1. AlLa$_{2}$Y in No. 119: HISS cell volume V 244.8 Å³, number of formula units Z 2
2. HfNbTa2C4 in P2/m: DFT-r2SCAN volume of the unit cell 91.56 Å³, number of atoms in the cell 8
3. AgS in No. 194: DFT-r2SCAN unit cell volume 265.4 Å³, number of atoms in the cell 12
4. Ni$_{2}$Mn$_{3}$V$_{3}$O$_{12}$ in No. 1: r2SCAN+rVV10 unit-cell volume (20 atoms) 195.0 Å³
5. Ta$_{3}$Ni$_{2}$ in No. 139: DFT-r2SCAN cell volume 150.6 Å³, number of atoms in the cell 10, volume per atom 15.06 Å³
6. Ca$_{2}$LaTaO$_{6}$ in No. 12: SevenNet-0 (machine-learned potential) cell volume V 291.5 Å³, number of atoms in the cell 20
7. Nb$_{3}$Se$_{5}$Cl$_{7}$ in No. 11: revTPSS (remark: it relaxed far from the starting structure) volume of the unit cell 945.0 Å³, number of formula units Z 2, volume per atom 31.50 Å³
8. barium orthosilicate in No. 139: DFT-PBEsol volume of the unit cell 193.8 Å³, number of atoms in the cell 14, volume per atom 13.84 Å³
9. Y4TeS2 in R-3m: r2SCAN+D4 volume of the unit cell (hexagonal axes) 534.4 Å³, number of formula units Z 3
10. Cu$_{2}$AlGaTe$_{4}$ in No. 5: DFT-r2SCAN volume of the conventional unit cell (16 atoms) 438.0 Å³
11. ScTiMn2Cu8Ga4 in I4/mmm: DFT-r2SCAN cell volume (Z = 2) 431.1 Å³
12. BiInSe$_{2}$Te in No. 166: PET-OMat-S+D3(BJ) (machine-learned potential) unit cell volume (hexagonal axes, Z = 6) 844.9 Å³
13. HfZrTi$_{2}$Re$_{8}$ in No. 156: PET-OMat-S (machine-learned potential) cell volume (12 atoms) 203.3 Å³
14. GaAlO$_{3}$ in No. 13: PBE0 cell volume V (Z = 4) 180.8 Å³
15. AgCuAl$_{2}$S$_{4}$ in No. 82: DFT-r2SCAN cell volume (16 atoms) 315.8 Å³
16. InVO4 in Cmcm: r2SCAN+rVV10 cell volume V 320.2 Å³, number of formula units Z 4
17. Nb3TiSi2Sn2 in P-6m2: DFT-r2SCAN unit-cell volume 304.8 Å³, number of atoms in the cell 16
18. Mg3AlBS6 in Pmn21: DFT-PBE unit cell volume 435.9 Å³, number of formula units Z 2
19. RhCuF$_{8}$ in No. 44: DFT (LDA) volume of the unit cell 229.0 Å³, number of formula units Z 2
20. Hg$_{2}$Al$_{3}$GaSe$_{4}$Te$_{4}$ in No. 5: PET-OMAD-S (machine-learned potential) unit-cell volume 796.8 Å³, number of atoms in the cell 28, volume per atom 28.46 Å³
21. B$_{3}$N$_{2}$P in No. 119: DFT-PBEsol conventional cell volume (Z = 2) 91.19 Å³
22. MoWSb$_{2}$ in No. 164: DFT-PBE unit cell volume 86.86 Å³, number of atoms in the cell 4
23. CdMg$_{3}$O$_{4}$ in No. 115: DFT-PBEsol cell volume V 103.1 Å³, number of formula units Z 1
24. Ti$_{2}$MoGa in No. 123: MS1 unit-cell volume 63.15 Å³, number of formula units Z 1, volume per atom 15.79 Å³
25. HfTi2Rh4In in C2/m: DFT-PBEsol unit cell volume 248.0 Å³, number of formula units Z 2, volume per atom 15.50 Å³
26. GeSiCSn in No. 156: DFT-PBEsol unit cell volume 73.38 Å³, number of formula units Z 1
27. SnTi$_{2}$O$_{6}$ in No. 5: AM05 cell volume 339.7 Å³, number of atoms in the cell 18
28. Y2SnC in P63/mmc: PET-OMat-S (machine-learned potential) unit cell volume (Z = 2) 180.7 Å³
29. LiFeF$_{6}$ in No. 102: r2SCAN+U volume of the unit cell (Z = 2) 183.7 Å³
30. palladium monosilicide in No. 198: DFT-PBE volume of the conventional unit cell (8 atoms) 116.4 Å³
31. PdIrVS$_{4}$ in No. 74: DFT-r2SCAN unit cell volume (Z = 4) 490.8 Å³
32. Zr$_{2}$N in No. 136: DFT-PBEsol unit cell volume 94.38 Å³, number of atoms in the cell 6